Calculations on B2CaN2Ni2Sr (Pmma) with r²SCAN+rVV10 yield a net magnetic moment of 0.00 μB per formula unit.